compound  symmetry  theory  remark  result
PtZnSb  F-43m, no. 216  r2SCAN  -  conventional cell volume 237.5 Å³; number of atoms in the cell 12
Pu2Br3F  C2/m  r2SCAN+rVV10  -  unit-cell volume (24 atoms) 700.8 Å³; volume per atom 29.20 Å³
cubic perovskite TlNiF3  Pm-3m  MACE-MPA-0 (machine-learned potential)  not the ground state  volume of the conventional unit cell (Z = 1) 71.22 Å³
ZnAg6Al  P-6m2, no. 187  r2SCAN  -  volume of the unit cell (Z = 1) 132.3 Å³
CoNiAsI  P3m1, no. 156  LDA  -  unit cell volume (Z = 1) 77.34 Å³; volume per atom 19.34 Å³
CrNbCN  P4/mmm, no. 123  PBE  not the ground state  cell volume (Z = 1) 40.91 Å³
Ga3Al4As7  R3m  PET-MAD-S 1.6+D3(BJ) (machine-learned potential)  -  cell volume (hexagonal axes, 42 atoms) 945.9 Å³; volume per atom 22.52 Å³
InGa2AsP2  Imm2, no. 44  HSE06  -  unit cell volume (Z = 2) 273.7 Å³; volume per atom 22.81 Å³
Pb4GeS2Se3  R-3m, no. 166  PBE0  -  cell volume V (hexagonal axes) 803.6 Å³; number of atoms in the cell 30
NaLiMnO2  Amm2, no. 38  PBEsol  -  unit cell volume 120.3 Å³; number of formula units Z 2
L12 LuPt3  Pm-3m, no. 221  vdW-DF2  -  unit cell volume 75.16 Å³; number of formula units Z 1
AuAg3Sn4  C2/m, no. 12  PBEsol  -  unit-cell volume (16 atoms) 359.5 Å³
Ti4N3O  Cmmm, no. 65  MACE-MPA-0 (machine-learned potential)  -  conventional cell volume 155.1 Å³; number of formula units Z 2
Ti3Nb2C3N2  R-3m  r2SCAN  -  cell volume (hexagonal axes, Z = 3) 310.5 Å³; volume per atom 10.35 Å³
V2Ru  I4/mmm, no. 139  r2SCAN  -  volume of the conventional unit cell (6 atoms) 79.14 Å³; volume per atom 13.19 Å³
CrGeAl2  I4/mmm, no. 139  PBEsol  -  conventional cell volume (8 atoms) 114.2 Å³; volume per atom 14.27 Å³
RaVN2  Cmce, no. 64  r2SCAN  -  volume of the conventional unit cell 559.0 Å³; number of atoms in the cell 32
PbB4O7  Pmn21  PBE0  -  volume of the unit cell 205.4 Å³; number of formula units Z 2; volume per atom 8.560 Å³
Si8Ge5CSn2  Pm, no. 6  PET-OMat-S (machine-learned potential)  -  volume of the unit cell (16 atoms) 344.5 Å³
Mg4ZrGeO8  C2/m  SevenNet-l3i5 (machine-learned potential)  -  unit cell volume 322.4 Å³; number of formula units Z 2
CaC2  I4/mmm, no. 139  MACE-MPA-0 (a learned potential that was trained on PBE), at its own relaxed structure and not DFT's  -  unit cell volume 98.16 Å³; number of formula units Z 2; volume per atom 16.36 Å³
BaSc2HfO6  R32, no. 155  PBE  -  unit cell volume (hexagonal axes, Z = 3) 407.0 Å³
Sc6FeAl2  P-62m, no. 189  PBEsol  -  unit cell volume (Z = 1) 181.8 Å³; volume per atom 20.20 Å³
LiSrBi2I  P4/nmm, no. 129  r2SCAN+rVV10  -  cell volume V 306.7 Å³; number of atoms in the cell 10